Computed values

CoNi3Si8 in Cmmm
functional: vdW-DF
unit cell volume (24 atoms): 335.6 Å³
volume per atom: 13.98 Å³

KLi(ClO4)2 in #147
functional: HSE06 hybrid DFT
unit cell volume: 174.0 Å³
number of atoms in the cell: 12

Mo3Ag in #223
functional: r2SCAN meta-GGA
unit cell volume: 126.3 Å³
number of atoms in the cell: 8
volume per atom: 15.79 Å³

ZrSe2 in #29
functional: r2SCAN+D3(BJ)
unit cell volume (Z = 4): 275.5 Å³

Ba5Ge3F in #140
functional: r2SCAN meta-GGA
unit cell volume: 1206 Å³
number of formula units Z: 4
volume per atom: 33.50 Å³

Ca2Au9Bi in #166
functional: r2SCAN meta-GGA
unit cell volume (hexagonal axes, 36 atoms): 752.0 Å³

MgLa2SiSe6 in #148
functional: GAM
unit cell volume (hexagonal axes): 783.0 Å³
number of formula units Z: 3

Zr3V3N4 in R32
functional: PET-OMAD-S (machine-learned potential)
unit cell volume (hexagonal axes, Z = 3): 352.0 Å³

VSb2 in I4/mcm
functional: DFT (PBEsol)
unit cell volume: 233.9 Å³
number of formula units Z: 4

MgO in F-43m
functional: RPBE
unit cell volume: 103.4 Å³
number of formula units Z: 4

WCuPtNi in #119
functional: r2SCAN meta-GGA
unit cell volume: 105.4 Å³
number of atoms in the cell: 8

Cu3Ge2Nb2O12 in Pn-3
functional: r2SCANh
unit cell volume: 391.4 Å³
number of atoms in the cell: 38

BaAu2HfSe4 in I222
functional: HSE06 hybrid DFT
unit cell volume (Z = 2): 471.9 Å³

La2Zr2O5Te2 in I4/mmm
functional: HSE06 hybrid DFT
unit cell volume: 462.0 Å³
number of atoms in the cell: 22

rock salt HfN in #225
functional: DFT-LDA
unit cell volume (Z = 4): 88.89 Å³

Hf2RhAl3 in #166
functional: SCAN
unit cell volume (hexagonal axes, Z = 3): 294.3 Å³

RuPd3 in #221
functional: PET-OMat-S (machine-learned potential)
unit cell volume: 59.49 Å³
number of atoms in the cell: 4

CuBO2 in #14
functional: r2SCAN meta-GGA
unit cell volume (Z = 4): 178.4 Å³
volume per atom: 11.15 Å³

Hf3Sb in I-4
functional: PET-OMat-S (machine-learned potential)
unit cell volume (Z = 8): 718.5 Å³
volume per atom: 22.45 Å³

V3Cr3Ge2 in #155
functional: DFT (PBEsol)
unit cell volume (hexagonal axes, 24 atoms): 293.3 Å³
volume per atom: 12.22 Å³

FrKCl2 in R-3m
functional: HSE12
unit cell volume (hexagonal axes): 461.4 Å³
number of atoms in the cell: 12

HgCd4S5 in I-4
functional: HSE06+D3
unit cell volume (20 atoms): 491.6 Å³

Ag3LaZr2 in #123
functional: r2SCAN meta-GGA
unit cell volume (6 atoms): 134.4 Å³

CuTiF6 in P-1
functional: r2SCAN+U
unit cell volume: 101.2 Å³
number of formula units Z: 1
volume per atom: 12.65 Å³